We ran r2SCAN+rVV10 on strontium squarate (P4/m, #83) and found that its cell volume (Z = 1) is 116.2 Å³.